Simulation summary

tetragonal dinickel boride [I4/mcm], Vac(Ni) migration, path: the easiest that leads in all three directions by r2SCAN on a learned potential's paths → energy barrier for 3D migration 1.45 eV
In2S3 [R-3c], In migration by the vacancy mechanism, charge: 3, path: the easiest that leads in all three directions by r2SCAN on a learned potential's paths → energy barrier for 3D migration 1.19 eV
Mg4Cu5Zn [P4/mmm], Cu migration by the interstitial mechanism, path: the easiest that leads in all three directions by r2SCAN on a learned potential's paths → energy barrier for 3D migration 0.72 eV